Simulation summary

[DFT-HSE06] magnesium oxide in Fm-3m, gallium substituting for magnesium next to aluminum substituting for magnesium: M_tot (q = +2) = 0 Bohr magnetons, M_tot (q = 0) = 0 Bohr magnetons
[DFT-r2SCAN] As2 Ce1 Li2 in P-3m1: average Bader volume of Li = 3.9 Å3, average Bader volume of Ce = 20.5 Å3, average Bader volume of As = 39.7 Å3
[DFT-r2SCAN] Ba1 Ga2 In1 Ru1 in P4/mmm: K_0 = 76 GPa
[r²SCAN with spin–orbit coupling] Hf1 La2 Mg1 O6 in P2₁/c, electrons: largest ratio of power factor to scattering time at room temperature = 10 ×10¹⁰ W/(m K² s), largest ratio of power factor to scattering time at 600 K = 11 ×10¹⁰ W/(m K² s), largest ratio of power factor to scattering time at 900 K = 9.6 ×10¹⁰ W/(m K² s)
[DFT-PBEsol] As1 Hf1 Ti1 in P-62m: electronic density of states near the Fermi level (within about 0.2 eV) = 0.958 states/eV per atom
[r²SCAN+DMFT at 600 K with a fixed double counting] YCo2Ge in Pnma, double counting: fixed, bands: r2scan, kelvin: 600 (remark: with mostly assumed scattering): electronic thermal conductivity κ_e in the paramagnetic state at 600 K from DMFT = 13.7 W/m-K
[DFT-r2SCAN] Bi3 La2 Rh4 in Cmce: mean net atomic charge of La from Bader analysis = 1.46 e, mean net atomic charge of Rh from Bader analysis = -0.74 e, mean net atomic charge of Bi from Bader analysis = 0.01 e
[r²SCAN+rVV10] Cs1 Ge1 S4 Sm1 in P2₁2₁2₁: nearest-neighbour bond length d(Ge–S) = 2.18 Å, nearest-neighbour bond length d(Sm–S) = 2.83 Å, nearest-neighbour bond length d(Cs–S) = 3.41 Å
[r²SCAN+rVV10 with HSE06 band edges] F-43m ErNiSb(110)/Pm-3m SrTiO₃(110) heterointerface (remark: 4f levels left out): valence band step from SrTiO₃ to ErNiSb = 3.16 eV, conduction band step from SrTiO₃ to ErNiSb = 0.22 eV
[r²SCAN+rVV10] C₃H₈CuN₂O₄ in P2₁/c: magnetic moment per atom = 0.00 μ_B/atom
[DFT-r2SCAN] Co5 Sc2 Zn5 in Pmmm: scandium 3d occupation number per atom = 2.0, occupied Sc 3d band center relative to the Fermi level = -2.07 eV, cobalt 3d occupation number per atom = 7.9, occupied Co 3d band center relative to the Fermi level = -2.36 eV, zinc 3d occupation number per atom = 9.9, occupied Zn 3d band center relative to the Fermi level = -7.59 eV
[DFT-r2SCAN] Au4 Bi1 Y1 in P6/mmm: density of states at the Fermi level with spin-orbit coupling = 0.42 per eV per atom